First-principles data

FPS2 (Pnna) / r²SCAN+rVV10 / specific heat at constant volume at 298 K 0.695 J/g·K
NaI (Fm-3m) / r²SCAN+rVV10 / specific heat at constant volume at 298 K 0.326 J/g·K
HgO2Rb2 (I4/mmm) / DFT (r2SCAN) / specific heat at constant volume at 298 K 0.280 J/g·K
Ni3P2Se8 (P-3m1) / r²SCAN+rVV10 / specific heat at constant volume at 298 K 0.340 J/g·K
O10P2Sn5 (P-1) / DFT (r2SCAN) / specific heat at constant volume at 298 K 0.383 J/g·K
SnBr2 (Pnma) / r²SCAN+rVV10 / specific heat at constant volume at 298 K 0.264 J/g·K
Li2CuO2 (Immm) / DFT (r2SCAN) / specific heat at constant volume at 298 K 0.837 J/g·K
PaS2I (Pmmn) / r²SCAN+rVV10 / specific heat at constant volume at 298 K 0.221 J/g·K